Computed values

| Formula | Space group | Functional | Result |
|---|---|---|---|
| Rh3Mg2Ge2 | R-3m | PBEsol | cell volume (hexagonal axes, 21 atoms) 326.6 Å³ |
| Hg2Pb3S4Se | I-4m2 | LDA | volume of the unit cell 610.5 Å³; number of formula units Z 2 |